First-principles data

According to DFT (r2SCAN), cubic BeNi$_{3}$ [Pm$\bar{3}$m] has a unit cell volume (Z = 1) of 39.24 Å³. At the DFT (PBEsol) level, rhombohedral ZnPdO$_{2}$ [R$\bar{3}$m] shows a unit cell volume (hexagonal axes) of 136.9 Å³, a number of formula units Z of 3 and a volume per atom of 11.41 Å³.